Simulation summary

At the DFT (r2SCAN) level, NaBe4SbO7 (space group P63mc) shows an average phonon frequency of the Na atoms of 142 cm-1, an average phonon frequency of the Be atoms of 681 cm-1, an average phonon frequency of the Sb atoms of 256 cm-1 and an average phonon frequency of the O atoms of 518 cm-1. According to B3LYP, TlAu31S16 (space group R-3m) has a calculated band gap in the presence of spin-orbit coupling of 2.65 eV, a density ρ of 8.77 g/cm³ and a ΔE vs. competing phases of 15 meV atom⁻¹. At the hybrid DFT (HSE06) level, Tm2Te5O13 (space group P-1) (remark: 4f levels left out) shows a calculated bandgap energy of 4.2 eV. At the DFT (r2SCAN) level, Ca2BeSi3 (space group P6/mmm) shows a cell volume per atom of 20 Å³/atom.